## ScNiPtGa [P-3m1, no. 164]
r2SCAN results
average net Bader charge per Sc atom: 1.66 e
average net Bader charge per Ni atom: -0.63 e
average net Bader charge per Pt atom: -1.34 e
average net Bader charge per Ga atom: 0.31 e